compound  space group  functional  total magnetic moment per atom [μB per atom]
TiMn₂S₄  Cm, No. 8  r2SCAN meta-GGA  0.0